Calculated properties

| formula | symmetry | case | functional | isotropic average of the electron mobility at room temperature [cm²/(V s)] | μe along the stress axis at room temperature [cm²/(V s)] | mean transverse electron mobility (⊥ to the loading axis, 300 K) [cm²/(V s)] | Tr(μh)/3 at room temperature [cm²/(V s)] | μp (∥ stress, 300 K) [cm²/(V s)] | mean transverse hole mobility μh (⊥ loading axis, T = 300 K) [cm²/(V s)] |
|---|---|---|---|---|---|---|---|---|---|
| AlB2N3 | P3m1 | -0.5% uniaxial strain along [11-20] | PBEsol on HSE06 bands + spin-orbit coupling | 352.0 | 286.6 | 384.7 | 42.26 | 72.94 | 26.92 |